{"compound": "cubic Pt7Sn", "space_group": "Fm-3m, #225", "method": "r²SCAN", "ε′(633 nm)": -12, "optical dielectric constant (imaginary part, 633 nm)": 25}
{"compound": "MAX-phase Ti2GaC", "system": "inner-shell 2p electrons of Ti atoms, reference: titanium, in space group 194", "method": "r²SCAN", "binding energy relative to the Fermi level [eV]": 453.85, "XPS chemical shift [eV]": 0.05, "core-level shift excluding final-state screening [eV]": -0.19, "core-level shift due to final-state effects [eV]": 0.24}
{"compound": "tetragonal Ca2Pt4AgSb3", "space_group": "P-4m2, #115", "method": "r²SCAN", "mass density [g/cm3]": 10.1}
{"compound": "cubic YbPt", "space_group": "Pm-3m, #221", "system": "+1.2% isotropic strain within the (111) plane", "method": "r²SCAN", "remark": "doubtful", "lattice constant a [Å]": 3.455, "mean distance to the closest neighbouring atom [Å]": 2.947, "shortest Pt–neighbor distance in the first coordination shell [Å]": 2.947, "maximum first-shell Pt–neighbour separation r_max [Å]": 3.007, "εzz (z normal to the (111) plane) [%]": -1.078}
{"compound": "tetragonal InAs", "space_group": "P4/nmm, #129", "method": "r²SCAN+rVV10", "minimum optical phonon frequency ω_min at the Γ point (imaginary modes negative) [cm-1]": 56.90}
{"compound": "SeS", "space_group": "Fddd", "method": "HSE06", "calculated lowest direct bandgap [eV]": 2.14, "calculated band-gap energy (incl. SOC) [eV]": 2.01}
{"compound": "monoclinic ZnTi(BO3)2", "space_group": "P21/c, #14", "system": "N atom occupying an O lattice site, Wyckoff position 4e at (0.48, 0.54, 0.76)", "method": "HSE06", "(1+/0) defect level above the top of the valence band [eV]": 1.15, "donor ionization energy (1+/0) [eV]": 3.24, "acceptor ionization energy (0/1-) [eV]": 1.96, "(0/1-) defect level below the bottom of the conduction band [eV]": 2.43}
{"compound": "Nb2CAs MAX phase", "method": "r²SCAN", "ħω_p [eV]": 5.16, "rms Fermi velocity ⟨v_F²⟩^(1/2) [×10⁵ m/s]": 6.71, "resistivity–mean free path product (ρλ) [×10⁻¹⁶ Ω m²]": 12.7, "ωp,min [eV]": 4.81, "ħω_p (max) [eV]": 5.80, "ρλ product along the best axis [×10⁻¹⁶ Ω m²]": 10.7}
{"compound": "orthorhombic Ca2YPt3", "space_group": "Cmmm, #65", "method": "r²SCAN", "number of 4d electrons per yttrium atom in filled states": 2.1, "mean energy of the filled yttrium 4d states measured from the Fermi level [eV]": -3.19, "number of 5d electrons per platinum atom in filled states": 9.3, "mean energy of the filled platinum 5d states measured from the Fermi level [eV]": -3.04}
{"compound": "tetragonal RhAu2Zn4", "space_group": "I4/mmm, #139", "method": "r²SCAN", "reflectivity at 450 nm [%]": 56, "reflectivity at 550 nm [%]": 68, "reflectivity at 633 nm [%]": 80, "reflectivity at 650 nm [%]": 81}
{"compound": "WFePt4", "space_group": "P4/mmm", "method": "r²SCAN", "maximum spin moment within an atomic sphere [μB]": 3.35}
{"compound": "hexagonal La3CuSiS7", "space_group": "P63, #173", "system": "vacant La site, at the allowed chemical potentials that minimize its formation energy", "method": "r²SCAN with HSE06 band edges", "remark": "further charges may be stable", "defect formation energy at mid-gap [eV]": 1.50}